First-principles data

InN₈ScY₆ (R3̄m) by PET-OMat-S (machine-learned potential) → unit cell volume (hexagonal axes) 676.9 Å³, number of formula units Z 3
Pd3Pb2S2 (R-3m) by DFT (PBE) → unit cell volume (hexagonal axes, 21 atoms) 454.9 Å³
Li2Tl2In (I4/mmm) by DFT (r2SCAN) → unit-cell volume (10 atoms) 222.5 Å³, volume per atom 22.25 Å³
Ba3EuH4Cl4 (I4mm) by PET-OMat-S (machine-learned potential) → volume of the conventional unit cell 545.0 Å³, number of formula units Z 2, volume per atom 22.71 Å³
rock salt ytterbium(II) oxide by DFT (r2SCAN) → unit cell volume 108.6 Å³, number of atoms in the cell 8
Y4ZrAl5 (P4/mmm) by r2SCAN+rVV10 → unit cell volume (10 atoms) 223.9 Å³
α-PbO2-type manganous fluoride by hybrid DFT (HSE06) → unit-cell volume 156.5 Å³, number of atoms in the cell 12, volume per atom 13.04 Å³
BaF₆Pb₂ (P3) by DFT (r2SCAN) → cell volume (9 atoms) 147.5 Å³